Simulation summary

| Crystal | Space group | System | Functional | Remark | Result |
|---|---|---|---|---|---|
| L12 Ni₃Si(111)/trigonal BaMg₂Sb₂(0001) | - | - | r²SCAN+rVV10 | - | shortest interatomic distance across the interface 2.54 Å; interfacial dipole energy 2.27 eV |
| chalcopyrite LiInSe2 | I-42d | light: 450, lifetime: 1, gap: HSE06, bands: semilocal | AMSET (on r²SCAN's bands) | - | electron mobility in the cell 115.8 cm²/Vs; hole mobility in the cell 16.5 cm²/Vs |
| Y₂Ir₃Ge₅ | Cmc2₁, #36 | - | r2SCAN | - | ħω_p 3.42 eV; RMS Fermi velocity 4.66 ×10⁵ m/s; electrical resistivity times electron MFP 20.8 ×10⁻¹⁶ Ω m²; min. plasma freq. 1.93 eV; largest intraband plasma frequency 5.09 eV; ρ0λ along the best axis 9.92 ×10⁻¹⁶ Ω m² |
| LiMg2InSe4 | Pmn21 | Se vacancy, site 4b at 0.25 0.33 0.12 | DD-RSH-CAM | further charges may be stable | E(2+/0) - E_VBM 2.03 eV; E_CBM - E(2+/0) 1.88 eV |
| Ag₂CdSiSe₂S₂ | Fmm2, #42 | - | r2SCAN | - | atomic volume 23.9 Å3/atom |
| SnHfO₃ | P2₁/m, #11 | - | r2SCAN | - | mean distance d_avg of the 4 nearest atoms from the Sn site 2.242 Å |
| TlInUCl₆ | P3̄1c, #163 | - | r²SCAN+U | - | electron effective mass m* 37.00 m0 |
| GaAlInB2N5 | Cm | -2.4% biaxial strain in the (001) plane | r2SCAN | - | longest Al–X distance (X = first-shell neighbor) 1.897 Å; strain component in the direction normal to (001) 1.750 % |